Computed values

[r2SCAN+rVV10] Y5Bi4S (I4/m, #87): plasma frequency = 2.97 eV, rms Fermi velocity = 6.48 ×10⁵ m/s, resistivity times mean free path = 36.6 ×10⁻¹⁶ Ω m², lowest plasma frequency = 2.91 eV, highest plasma frequency = 3.08 eV, resistivity times mean free path along best axis = 34.3 ×10⁻¹⁶ Ω m²